First-principles data

Crystal, Space group, Theory, Result
monoclinic Ag4GeCS6, Cm, RPBE, cell volume V 639.5 Å³; number of formula units Z 2
10H-zinc sulphide, P6_3mc, PET-OMAD-S (machine-learned potential), unit-cell volume (20 atoms) 384.4 Å³
cubic HfSr3O5, Fm-3m, DFT (r2SCAN), cell volume V (72 atoms) 1399 Å³; volume per atom 19.43 Å³
VMoSiGe3, Cm, PET-OMat-S (machine-learned potential), unit cell volume 175.7 Å³; number of formula units Z 2